Simulation summary

Formula; Symmetry; System; Functional; Remark; Highest power factor over relaxation time (300 K) [×10¹⁰ W/(m K² s)]; Highest power factor over relaxation time (600 K) [×10¹⁰ W/(m K² s)]; Highest power factor over relaxation time (900 K) [×10¹⁰ W/(m K² s)]
monoclinic monopotassium phosphoramidate (KPO3NH3); P21/c, no. 14; valence-band holes; HSE06+SOC; The holes are so heavy that they may hop rather than move in bands, which the calculation assumes; 2.4; 1.6; 1.2
Sr2BiGaO6; I4/m; electrons; r2SCAN+SOC; The undoped crystal's own electrons and holes change the coefficient by 10 μV/K or more up to 10¹⁸ per cm³ at 900 K, and the second set's often at heavier doping and lower temperature too. Those values hang on the gap, and on giving electrons and holes the same relaxation time. r2SCAN usually makes a gap too narrow. HSE06 gives these bands a gap of 1.80 eV; 2.4; 6.6; 12